First-principles data

formula, space group, system, theory, result
Al4Ga4Mg, #139, -, r2SCAN, shortest Ga–Al bond length 2.79 angstrom; shortest Mg–Ga bond length 2.80 angstrom
Ca2Ba3As4, #12, -, r2SCAN+rVV10, imaginary part of the dielectric constant due to interband transitions at 3 eV 9.7; imaginary part of the dielectric constant due to interband transitions at 5 eV 7.3
AlGaCu2Te4, #121, -, r2SCAN+rVV10 and r2SCAN, "max. thickness-shear k² 0.1 %; maximum e_31,f 0.08 C/m²; highest figure of merit for piezoelectric energy harvesting 0.1 GPa"
AgPtZrMg, #216, "(110) slab, 9.3 Å film", PBEsol, average DOS within approximately ±0.2 eV of the Fermi level 0.658 states/eV per atom
K3NaAg2Sb2, Pm, -, HSE06, calculated minimum direct band gap 1.83 eV; calculated fundamental gap including spin–orbit effects 1.45 eV; calculated direct band gap with SOC 1.78 eV
(NH4)2OsBr6, I4/mmm, -, r2SCAN+rVV10, ΔE_f -0.50 eV per atom
RhYH6, #166, -, r2SCAN shifted to the HSE06 gap, "calculated absorption threshold measured from the band-gap energy 1.06 eV; energy at which direct absorption first reaches 10 per micrometre 3.13 eV; direct-transition absorption coefficient α(589 nm) 0.00 per μm; ideal solar cell efficiency η (thickness L = 0.5 μm, direct absorption) 2.9 %"
Al2La4O9, #14, "zirconium incorporated on the lanthanum sublattice (ZrLa), site 4e at 0.47 0.58 0.19, in the growth that favours it most", r2SCAN with HSE06 band edges, "formation energy (charge +1, Fermi level at VBM) -3.06 eV; formation energy (charge 0, Fermi level at VBM) 2.05 eV; formation energy (charge -1, Fermi level at VBM) 7.50 eV"